First-principles data

compound & space group & theory & result \\
\hline
YInN2 & I41/amd & DFT-PBEsol & heat capacity at constant pressure at 300 K 85.28 J/(mol K); entropy at 298.15 K 94.24 J/(mol K); long-wavelength refractive index (mean over directions) 3.063 \\
Sr₃SSe₂ & P3̄m1, #164 & DFT-PBEsol & heat capacity at constant pressure at 300 K 147.00 J/(mol K); entropy at 298.15 K 231.18 J/(mol K); long-wavelength refractive index (mean over directions) 2.289; birefringence (extraordinary less ordinary index) -0.003 \\